First-principles data

| Crystal | Symmetry | Theory | Result |
|---|---|---|---|
| orthorhombic KVO2(OH)2 (potassium dihydrogen orthovanadate) | Fdd2, No. 43 | B3LYP | conventional cell volume 917.1 Å³; number of atoms in the cell 64 |
| Hf4ZrTiS2Se10 | P1 | r2SCAN+D3(BJ) | conventional cell volume 435.9 Å³; number of atoms in the cell 18; volume per atom 24.22 Å³ |
| tetragonal ZnInGaGeAs4 | I-4, No. 82 | HSE06 | conventional cell volume (Z = 2) 385.6 Å³ |
| tetragonal LaNi9In2 | P4/mbm, No. 127 | r2SCAN | conventional cell volume (Z = 2) 331.4 Å³; volume per atom 13.81 Å³ |